| formula | symmetry | case | theory | remark | work function φ [eV] |
|---|---|---|---|---|---|
| Ca3PtSi3 | C2/m | (20-1) surface, ending in Ca over Ca and CaSi | r²SCAN | - | 2.4 |
| Eu2Rh5B4 | Fmmm | (001) surface, ending in half a plane of Rh over Eu | r²SCAN | - | 3.2 |
| Ho2Au2Sn | P42/mnm | (001) surface, ending in Au over Sn | r²SCAN | - | 4.4 |
| molybdenum silicide (Mo₂Si) | I4/mcm | (110) face, top layer half a layer of Mo, then 2 Si | r²SCAN | - | 4.5 |
| YAgAl intermetallic | P6̄m2 | (112̄0) face, t_film = 11.4 Å | r2SCAN+D3(BJ)-ATM | doubtful: the cells may differ in a second way, such as a distortion that only some of them made, so their differences needn't come from the stated change | 3.8 |
| GeSi₂Ti₂V(010) surface | Cmmm | t_film = 4.3 Å | r²SCAN | - | 3.7 |
| Sr3Rh4Pb13 | Pm-3n | (211) surface | r²SCAN | - | 3.8 |
| Zr3CAs | Cmcm | (110) surface, 13.3 Å film | r²SCAN | - | 3.4 |
| silver titanium selenide (Ag₃TiSe₄) | P4̄3m | (111) face, top layer Ti, then 3 Se | r2SCAN+rVV10 | - | 5.0 |
| AuIn intermetallic | P6₃/mmc | (101̄0) face, t_film = 14.9 Å | HISS+SOC | - | 4.0 |
| TiZn₂Sn intermetallic | P4/mmm | (221) face | r²SCAN | - | 4.2 |
| Ca₂PdPtSn₄ intermetallic | Amm2 | (100) face, top layer half a layer of CaPd, then Sn | r²SCAN | - | 3.1 |
| B₄SiW₄(001) surface | Immm | - | r²SCAN | - | 4.6 |
| SrPt₅ intermetallic | P6/mmm | (101̄1) face, top layer half a layer of Pt, then Pt and SrPt₂ | r²SCAN | - | 4.6 |
| scandium platinum aluminum silicide (Sc₂Pt₄AlSi) | Amm2 | (010) face, t_film = 7.1 Å | r²SCAN | - | 4.0 |
| Ti4RuPd | P4/mmm | (110) surface, 4.3 Å film | r²SCAN | - | 4.3 |